PBE+D3(BJ) gives Cd2HgBr3I3 (I-4m2) a unit-cell volume of 600.9 Å³ and a number of formula units Z of 2.